crystal & space group & case & theory & remark & result \\
\hline
AgHg2AlTe4 & I-42m & N_Te center & DD-RSH-CAM & - & (1−/0) acceptor level above the valence band 0.02 eV; (1−/0) acceptor level below the conduction band 1.19 eV \\
CaAl2Si2-type BaCd2As2 & - & H_i center & r²SCAN+rVV10 with HSE06 band edges & - & (1−/1+) transition level above the valence band 0.54 eV; (1−/1+) transition level below the conduction band 0.45 eV \\
HZO (HfZrO4) & Pc & Y_Hf–Ga_Hf pair, chemically ordered alloy & r²SCAN & the host may rearrange around Ga_Hf–Y_Hf(+2); the host may rearrange around Ga_Hf–Y_Hf(+1) & (1+/2+) double donor level above the valence band -0.11 eV \\
Tb3CuSnS7 & P63 & Mg_Tb center & HSE & further charges may be stable; 4f levels left out & (0/1+) donor level above the valence band 0.18 eV; (0/1+) donor level below the conduction band 2.39 eV; (1−/0) acceptor level above the valence band 0.64 eV; (1−/0) acceptor level below the conduction band 1.92 eV \\
a-O66.67Ti33.33 & - & Cu_i center, arithmetic mean over sites & r²SCAN & the same calculation in HSE06 failed its lab check; a learned potential made the glass & (2+/3+) triple donor level above the valence band 0.63 eV; (1+/2+) double donor level above the valence band 1.68 eV; (0/1+) donor level above the valence band 2.83 eV; (1−/0) acceptor level above the valence band 2.97 eV \\
Cd3SeS2 & Fdd2 & S_Cd center, at (0.01, 0.08, 0.5) on the 16b Wyckoff position & HSE & - & (1+/2+) double donor level above the valence band 0.28 eV; (1+/2+) double donor level below the conduction band 1.61 eV; (0/1+) donor level above the valence band 0.55 eV; (0/1+) donor level below the conduction band 1.35 eV; (1−/0) acceptor level above the valence band 1.61 eV; (1−/0) acceptor level below the conduction band 0.28 eV \\
Ag5(PO4)Se & P4/nmm & O_Se center & r²SCAN with HSE06 band edges & - & (1−/0) acceptor level above the valence band 1.22 eV; (1−/0) acceptor level below the conduction band 0.13 eV \\
Ag4CdSi2S7 & Cc & Cd vacancy & r²SCAN with HSE06 band edges & further charges may be stable & (2−/1−) double acceptor level above the valence band 0.73 eV; (2−/1−) double acceptor level below the conduction band 1.65 eV \\